[r2SCAN, against HSE06's band edges] M-type lutetium tantalate (space group #15), Ta(i) defect: defect's donor level, below the conduction-band bottom = 1.29 eV, defect's acceptor level, above the valence-band top = 4.63 eV, defect's deepest level, from the nearer band edge = 2.84 eV
[r2SCAN+rVV10, against HSE06's band edges] BaSn2S3 (barium tin sulfide) (space group #11), N(i) defect: defect's donor level, below the conduction-band bottom = 1.48 eV, defect's acceptor level, above the valence-band top = 0.37 eV, defect's deepest level, from the nearer band edge = 0.37 eV
[r2SCAN, against HSE06's band edges] yttrium gallium garnet (space group #230), Ag(i) defect: defect's donor level, below the conduction-band bottom = 0.82 eV, defect's acceptor level, above the valence-band top = 4.53 eV, defect's deepest level, from the nearer band edge = 1.35 eV
[r2SCAN, against HSE06's band edges] Dy3YSe6 (space group R3), Ca on Dy's site (remark: 4f levels left out): defect's donor level, below the conduction-band bottom = 2.78 eV, dopant acceptor level above the valence-band top = 0.25 eV, defect's deepest level, from the nearer band edge = 0.25 eV